Calculated properties

Task: estimate the r2SCAN+rVV10 result for orthorhombic Cs2MnZrSe4 in Fddd.
Answer: absolute value of the nuclear quadrupole coupling constant of manganese 24.3 MHz, highest Mn NQR frequency 7.30 MHz, electric field gradient Vzz at Zr -4.14 ×10²¹ V/m², asymmetry parameter η of the Zr EFG tensor 0.53, absolute value of the nuclear quadrupole coupling constant of zirconium 17.6 MHz and highest Zr NQR frequency 5.04 MHz

Task: estimate the r2SCAN+rVV10 result for KSbCl6 in C2/c (remark: without LO-TO splitting).
Answer: highest-frequency Γ mode without LO–TO splitting 346 cm^-1

Task: estimate the r²SCAN result for NaNbF5 in C2/c.
Answer: convex hull distance ΔE_hull 54 meV atom⁻¹, cohesive energy (E_coh) 4.91 eV atom⁻¹ and density 3.20 g/cm^3

Q: What does r²SCAN give for hexagonal Rb2SnGe3O9 in P63/m?
A: The average QTAIM atomic volume of Rb is 26.1 Å^3, the average QTAIM atomic volume of Sn is 9.6 Å^3, the average QTAIM atomic volume of Ge is 8.0 Å^3 and the average QTAIM atomic volume of O is 16.3 Å^3.

Q: What does r²SCAN give for hexagonal Tc3Ir in P63/mmc?
A: The density of states at the Fermi energy is 0.94 per eV per atom.

Task: estimate the r2SCAN+rVV10 result for orthorhombic K2Ag2TiS4 in C222.
Answer: average volume per atom 24.6 Å3/atom

Q: What does r²SCAN give for rhombohedral LaY4Al2 in R-3m?
A: The R(450 nm) is 55 %, the R(550 nm) is 59 %, the R(633 nm) is 57 % and the R(650 nm) is 57 %.

Task: estimate the r2SCAN + spin-orbit coupling result for monoclinic Na2TiOS2 in P21/c.
Answer: energy separation of the spin-split valence bands 0.00 meV, valence-band spin-splitting constant 0.00 eV Å, conduction-band spin splitting 0.00 meV and linear spin-splitting coefficient of the conduction band 0.00 eV Å